{"compound": "monoclinic HfO2", "space_group": "P21/c", "system": "C on O's site next to W on Hf's site", "method": "HSE06", "remark": "some electrons of C_O–W_Hf(-4) may be the host's own; C_O–W_Hf can rearrange into a lower defect", "binding energy (positive if they attract) (C_O(-2) + W_Hf(-1) + e⁻ → C_O–W_Hf(-4)) [eV]": -0.11}